Calculated properties

When CoAuAg2 (space group R3m) (on the lattice of PtAuAg2) is calculated with HSEsol, the net spin moment is 0.5 μB per atom.
When Co4VGe (space group Pmc21) is calculated with WC (remark: doubtful: the cells may differ in a second way, such as a distortion that only some of them made, so their differences needn't come from the stated change), the net spin moment is 0.2 μB per atom.
We ran r2SCAN on K2AuPuO6 (space group I4/mmm) and found that its net spin moment is 0.0 μB per atom.
When Ti3Co3NiPtAl2 (space group Cm) (-1.2% uniaxial strain along [010]) is calculated with PBEsol, the net spin moment is 0.1 μB per atom.
We ran r2SCAN on YSc3In4 (space group Pmma) and found that its net spin moment is 0.0 μB per atom.
We ran HSEsol on Rb16K7BaRh8Cl48 (space group Cm) (remark: the magnetic order is undecided) and found that its net spin moment is 0.0 μB per atom.
We ran r2SCAN on CuTa2(P2O7)3 (space group P21/c) and found that its net spin moment is 0.0 μB per atom.
When marcasite iron ditelluride is calculated with PBE0, the net spin moment is 0.0 μB per atom.
When LuMnRuGe2 (space group I-4m2) is calculated with PBEsol, the net spin moment is 0.5 μB per atom.
We ran r2SCAN+U on Ba2Pb2YCu3O8 (space group P2221) and found that its net spin moment is 0.0 μB per atom.
When Cr2Pt4NiPd (space group I4/mmm) is calculated with HSE06, the net spin moment is 1.1 μB per atom.
When Rb2MgPu2Se6 (space group C2/m) is calculated with r2SCAN+rVV10, the net spin moment is 0.7 μB per atom.
When CaMgN (space group C2/m) is calculated with r2SCAN, the net spin moment is 0.0 μB per atom.
We ran r2SCAN on AcRuGe (space group P4/nmm) and found that its net spin moment is 0.0 μB per atom.
When mottramite (lead copper vanadate hydroxide) is calculated with r2SCAN+U, the net spin moment is 0.0 μB per atom.
We ran r2SCAN on Pd2MoO6 (space group P42/mnm) and found that its net spin moment is 0.0 μB per atom.
We ran HSE06 on Np2Te5 (space group P42/nmc) (+1.5% uniaxial strain along [110], other dimensions held) and found that its net spin moment is 1.0 μB per atom.
When Mn3Fe2Co (space group Cm) is calculated with PBEsol, the net spin moment is 1.5 μB per atom.
We ran r2SCAN+U+rVV10 on CoRe2O8·4H2O (space group P-1) and found that its net spin moment is 0.1 μB per atom.
When FeNi4Pt (space group C2/m) is calculated with r2SCAN, the net spin moment is 1.1 μB per atom.
We ran r2SCAN on TaNiIr2 (space group P4/mmm) and found that its net spin moment is 0.2 μB per atom.
We ran r2SCAN on Ta3V2Mo (space group Cmmm) and found that its net spin moment is 0.0 μB per atom.
We ran r2SCAN on CaEuCu2As2 (space group P-3m1) and found that its net spin moment is 1.2 μB per atom.
When Mg2NiPt (space group Fm-3m) is calculated with r2SCAN, the net spin moment is 0.0 μB per atom.